Calculated properties

InGaB2N3Sb (No. 8) by r²SCAN => softest optical mode frequency at q = 0 (negative if unstable) 32.84 cm^-1